Within DFT-r2SCAN, orthorhombic Be1 Ge1 N2 [Pna2₁] is found to have a volume of the conventional unit cell (Z = 4) of 147.0 Å³ and a volume per atom of 9.186 Å³.

trigonal Au1 In1 Ni1 [P3m1] was studied in DFT-r2SCAN, where its unit-cell volume (Z = 4) equals 202.2 Å³.